Simulation summary

Q: What does DFT (r2SCAN) give for cubic Co1 Pt1 Sc1 Sn1 [F-43m]?
A: The magnitude of the spin contribution to the cobalt magnetic moment in the presence of SOC is 1.77 Bohr magnetons, the magnitude of the spin contribution to the platinum magnetic moment in the presence of SOC is 0.20 Bohr magnetons and the total m_s (with SOC) is 1.93 μB per formula unit.

Q: What does DFT (r2SCAN) give for 119Sn Mössbauer spectroscopy of tetragonal La1 Pd2 Sb1 Sn1 [P4/nmm]?
A: The Sn Mössbauer shift δ (w.r.t. CaSnO3 or SnO2) is 1.71 mm/s, the Sn quadrupole splitting is -0.05 mm/s, the Sn-site V_zz is 0.56 ×10²¹ V/m² and the Sn quadrupolar asymmetry parameter η_Q is 0.00.

Q: What does N12 give for tetragonal Ag1 Br3 Cl1 Cs2 Li1 [P4mm]?
A: The threshold energy for strong absorption (10 per micrometer) is 4.071 eV, the spectral reflectance at 589 nm is 9.187 %, the refractive index at 589 nm is 1.870, the k (589 nm) is 0.000, the refractive index at 193 nm is 2.342 and the k (193 nm) is 0.826.

Task: estimate the r2SCAN shifted to the HSE06 gap result for trigonal Ag2 H6 K1 Rb3 [P-3m1].
Answer: n_∞ 1.73, optical dielectric constant 3.01, refractive index at 589 nm 1.80, optical birefringence (λ → ∞) 0.041, birefringence at 589 nm 0.049 and ν_d 14

Task: estimate the DFT (r2SCAN) result for tetragonal C1 Fe6 Ga2 [P4/mmm].
Answer: calculated density 7.781 g/cm^3, ⟨d_NN⟩ 2.205 Å, cell parameter a 3.777 Å, c-axis lattice parameter 7.279 Å and mean radius of the first coordination shell around the iron site 2.459 Å

Q: What does DFT (r2SCAN) give for orthorhombic Au3 La3 Si2 [Cmcm]?
A: The average interband ε₂ between 800 and 2500 nm is 31.

Q: What does DFT (r2SCAN) give for LaPtGe [I41md]?
A: The reflectance dip wavelength is 490 nm and the reflectance at the dip minimum is 35 %.

Task: estimate the DFT (r2SCAN) result for cubic Bi2 Gd2 O7 [Fd-3m].
Answer: E_form -2.22 eV/atom

Task: estimate the DFT (r2SCAN) result for Hf3PdAu2Al3 [P-62m].
Answer: absolute value of the nuclear quadrupole coupling constant of palladium 66.6 MHz, frequency of the uppermost Pd NQR line 20.0 MHz, Al-site V_zz 0.65 ×10²¹ V/m², Al quadrupolar asymmetry parameter η_Q 0.37, absolute value of the nuclear quadrupole coupling constant of aluminum 2.29 MHz and frequency of the uppermost Al NQR line 0.671 MHz

Q: What does HISS+SOC give for monoclinic O1 S1 Sb2 Se1 [C2/m]?
A: The computed energy gap is 1.84 eV.

Task: estimate the DFT (r2SCAN) result for orthorhombic N1 Ni1 Zr2 [Cmcm].
Answer: mean atomic volume 14.5 A^3/atom

Task: estimate the hybrid DFT (HSE06) result for K2CuP2O7 [Pnma].
Answer: computed energy gap 4.29 eV